DFT results

## GaP<sub>2</sub> (Pa-3)
DFT (r2SCAN) results
cell volume (Z = 4): 214.6 Å³

## In<sub>2</sub>Ga<sub>3</sub>As<sub>2</sub>Sb<sub>3</sub> (R3m)
LC-ωPBE results
cell volume (hexagonal axes): 810.4 Å³
number of atoms in the cell: 30
volume per atom: 27.01 Å³

## InAl2As3 (I-4m2)
PBE+D3(BJ) results
cell volume: 294.4 Å³
number of formula units Z: 2
volume per atom: 24.53 Å³

## Mn1 Ni1 O6 Ti2 (#146)
rigid-ion Morse (force field) results
remark: not the ground state
cell volume (hexagonal axes): 323.7 Å³
number of atoms in the cell: 30

## Li2TiWO6 (R3)
hybrid DFT (HSE06) results
cell volume (hexagonal axes, 30 atoms): 316.2 Å³
volume per atom: 10.54 Å³

## NaVF<sub>3</sub> (Pnma)
r2SCAN+U results
cell volume (Z = 4): 243.4 Å³

## Mg2CdZnS4 (Cm)
DFT (r2SCAN) results
cell volume: 360.7 Å³
number of formula units Z: 2
volume per atom: 22.55 Å³

## Th<sub>2</sub>Tl (I4/mcm)
r2SCAN+D3(BJ)-ATM results
cell volume: 370.2 Å³
number of formula units Z: 4

## MnFe<sub>4</sub>Ir<sub>8</sub> (Cm)
DFT (r2SCAN) results
cell volume (Z = 2): 352.8 Å³

## Ga<sub>5</sub>AlN<sub>6</sub> (R3)
MACE-MPA-0 (machine-learned potential) results
cell volume (hexagonal axes, 36 atoms): 414.7 Å³

## KZnScCl6 (C2)
hybrid DFT (HSE06) results
cell volume (Z = 2): 507.6 Å³

## ZrZnCu4 (F-43m)
DFT-PBEsol results
cell volume (Z = 4): 320.4 Å³
volume per atom: 13.35 Å³